DFT results

formula	symmetry	functional	result
Bi₂SiO₅ (110) (Cmc2₁) with a MnIr (112) (P4/mmm) overlayer	-	r2SCAN+rVV10	shortest interatomic distance across the interface 1.83 Å; dipole potential step across the interface 0.80 eV
Ba₂PtSr	Cmmm, orthorhombic	r2SCAN+rVV10	formation energy from the elements -0.5 eV atom⁻¹
CoIr₂	P6̄2m, hexagonal	r2SCAN meta-GGA	Fermi-level DOS including spin-orbit effects 1.02 per eV per atom; atomization energy per atom with SOC 5.73 eV atom⁻¹
CaCu₂SrZn₂	P3̄m1, trigonal	r2SCAN meta-GGA	11 component of the elastic stiffness tensor in Voigt notation 83.9 GPa; 12 component of the elastic stiffness tensor in Voigt notation 50.1 GPa; 13 component of the elastic stiffness tensor in Voigt notation 35.2 GPa; 33 component of the elastic stiffness tensor in Voigt notation 50.1 GPa; 44 component of the elastic stiffness tensor in Voigt notation 18.8 GPa; 14 component of the elastic stiffness tensor in Voigt notation 0.4 GPa